DFT results

B20 NiSi [P213] was studied in isotropic Eliashberg theory in r2SCAN, where its superconducting critical temperature T$_{c}$ (isotropic Migdal–Eliashberg, r2SCAN, with any spin–orbit coupling correction) equals 0.0 K.

Heusler ScPd$_{2}$Al [#225] (spin-orbit: if heavy) was studied in isotropic Eliashberg theory in r2SCAN, where its superconducting critical temperature T$_{c}$ (isotropic Migdal–Eliashberg, r2SCAN, with any spin–orbit coupling correction) equals 0.8 K.